DFT results

r2SCAN+U predicts that BaMn2O8V2 (#148) has an electron density-of-states effective mass of 14 m_0, an effective DOS Nc (T = 300 K) of 1.4e+21 cm^-3, a splitting between the lowest CB and the next like-spin CB of 0.10 eV, a hole effective mass of 4.0 m_0, an effective hole mass for density of states calculations of 9.2 m_0 and a hole effective density of states (Nv) at 300 K of 7e+20 cm^-3.

r2SCAN with HSE06 band edges gives an As_i center in AlAs8Ga7 (#216) (in the growth that favours it most) a defect formation energy E^f for a mid-gap Fermi level of 3.65 eV.

DFT (PBEsol) gives CrMnN2Ta2 (#99) an E_form of -0.8 eV/atom.

r2SCAN meta-GGA gives Al2CuGd3Mg3 (#189) an Al 3p orbital occupancy per atom of 2.8 and a normalized first moment of the occupied Al 3p projected density of states about EF of -1.43 eV.

r2SCANh gives CoHfN3Y (#160) a magnetic moment of 0.0 Bohr magnetons per atom.

r2SCAN+rVV10 gives the (114) surface of CdZn3Se4 (P-4m2) (ending in CdZn3Se4 over CdZn3Se4) a shift of the outer Zn atoms toward the vacuum, relative to the slab midplane of -0.51 Å and a shift of the outer Cd atoms toward the vacuum, relative to the slab midplane of -0.41 Å.

r2SCAN meta-GGA predicts that tetragonal titanium beryllide has a shortest Be–Be distance of 2.08 Å and a closest Ti–Be contact distance of 2.57 Å.

PBEsol+U predicts that MoO6V3 (#146) has a second-order elastic constant C15 of 5.0 GPa.

HSE06 hybrid DFT gives V3CuN (Pm-3m) a bulk modulus B of 243 GPa.

r2SCAN meta-GGA predicts that LaPd4Sc (#63) has a theoretical energy band gap of 0.0 eV.

r2SCAN+rVV10 gives Sb2S3 (C2/m) a hole eff. mass (38° from c) of 0.55 m_0, an effective mass of holes in the b direction of 1.0 m_0 and a hole effective mass at 38° from the a* axis of 3.3 m_0.

r2SCAN meta-GGA gives hexagonal GeMn3 (#194) a cell length a of 5.350 Å and a length of lattice vector c of 4.410 Å. In experiments on GeMn3 (P63/mmc), a = 5.36, c = 4.32 Å (hexagonal DO19).

SCAN predicts that InB5P6 (R3) has a hole effective mass mh* harmonically averaged over directions of 0.352 m_0.

TASK gives Bi2CsIn5 (#156) (remark: doubtful) a DOS within ~0.2 eV of EF of 0.438 states/eV per atom.

r2SCAN meta-GGA gives Be3Co4Ta (#123) an atomic volume of 10 Å³/atom.

r2SCAN meta-GGA predicts that CeMg2Si2 (P4/mmm) has a g(EF) of 0.51 per eV per atom.

WC predicts that hafnium lead carbide MAX phase has a DOS within ~0.2 eV of EF of 0.385 states/eV per atom.

PBEsol+DMFT predicts that Al3Mn4Si (#123) (+0.75% biaxial strain in the (001) plane) has a maximum dynamically screened moment of a d shell in the paramagnetic state of 2.051 μB and a highest instantaneous on-site magnetic moment of the d electrons of 2.618 μB.

PET-MAD-S 1.6 (machine-learned potential) gives Ag2BiSbSe4 (#67) an atomic volume of 25 Å³/atom.

r2SCAN meta-GGA predicts that Ni6Pt5Rh (#71) has a g(EF) of 1.06 per eV per atom.

r2SCAN meta-GGA gives Y2Ge2O7 (C2/m) a hole effective mass at 22° from the a axis of 1.7 m_0, an effective hole mass along a direction tilted 22° from the normal to the a–b plane of 8.7 m_0 and an effective mass of holes in the b direction of 11 m_0.

r2SCAN meta-GGA gives HfRh5Zn2 (I4/mmm) a N_5d(EF) of Hf in states/(eV·Hf atom) of 0.25, a N_4d(EF) of Rh in states/(eV·Rh atom) of 0.54 and a N_3d(EF) of Zn in states/(eV·Zn atom) of 0.015.

r2SCAN+U+rVV10 gives Cl3KV (#194) an electron density-of-states effective mass of 11 m_0, an effective DOS Nc (T = 300 K) of 8.9e+20 cm^-3, a splitting between the lowest CB and the next like-spin CB of 0.00 eV, a hole effective mass of 8.6 m_0, an effective hole mass for density of states calculations of 12 m_0 and a hole effective density of states (Nv) at 300 K of 1e+21 cm^-3.

r2SCAN+rVV10 predicts that Y3Pd2Ag3 (Cmcm) has a bulk modulus B of 91 GPa.

r2SCAN meta-GGA gives the (100) face of Ge2Hf2Ru (#127) (9.6 Å film) a DOS within ~0.2 eV of EF of 0.624 states/eV per atom.

HSEsol gives Bi2Mg4O (#139) a lowest zone-center optical phonon frequency (negative if imaginary) of 66.13 cm⁻¹.

DFT (PBEsol) gives the (100) surface of half-Heusler MgPdSb (F-43m) a surface formation energy of 1.1 J m-2.

r2SCAN meta-GGA gives DyRu2Si2 (I4/mmm) a phonon energy at 50% accumulation of the 77 K electrical resistivity of 13 meV.

r2SCAN meta-GGA gives CoLa2Ni3Sb4 (#115) a largest sphere-integrated spin magnetic moment of 1.60 μB.

r2SCAN+rVV10 with HSE06 band edges predicts that P6222 NbSi2(10-10) on Pnma Sb2Se3(100) (remark: this method failed a lab check: a barrier's change between two metals on one substrate) has an n-type barrier height of 0.12 eV and a p-type barrier height of 1.22 eV.

r2SCAN + SOC predicts that holes in Hf(CN2)2 (Pbcn) has a Seebeck coefficient (1e+18 cm⁻³ doping, 600 K) of 670 μV K⁻¹, a Seebeck coefficient (1e+19 cm⁻³ doping, 600 K) of 472 μV K⁻¹, a Seebeck coefficient (1e+20 cm⁻³ doping, 600 K) of 278 μV K⁻¹ and a Seebeck coefficient (1e+21 cm⁻³ doping, 600 K) of 112 μV K⁻¹.

r2SCAN meta-GGA gives Se7TeZn8 (#216) a bulk modulus B of 63 GPa.